Calculated properties

formula	symmetry	method	result
Mg2Rh5SnB2	P4/mbm	r²SCAN	E_hull 0.0 meV atom⁻¹; E_coh 5.26 eV per atom; total DOS at the Fermi energy 0.21 per eV per atom; band value of the electronic specific heat coefficient 4.9 mJ/(mol K²); density ρ 8.68 g/cm3; energy of formation including the spin-orbit interaction -0.631 eV per atom
Ni12Al4C	P4/mmm	r²SCAN	E_hull 46 meV atom⁻¹; E_coh 4.93 eV per atom; total DOS at the Fermi energy 0.60 per eV per atom; band value of the electronic specific heat coefficient 24.0 mJ/(mol K²); density ρ 7.43 g/cm3
TaMoAs4	Cm	r²SCAN	E_hull 30 meV atom⁻¹; E_coh 4.55 eV per atom; total DOS at the Fermi energy 0.46 per eV per atom; band value of the electronic specific heat coefficient 6.48 mJ/(mol K²); density ρ 9.09 g/cm3; energy of formation including the spin-orbit interaction -0.371 eV per atom
Sr2Pt4AuAs3	P-4m2	r²SCAN	E_hull 106 meV atom⁻¹; E_coh 4.58 eV per atom; total DOS at the Fermi energy 0.40 per eV per atom; band value of the electronic specific heat coefficient 9.4 mJ/(mol K²); density ρ 11.23 g/cm3; energy of formation including the spin-orbit interaction -0.718 eV per atom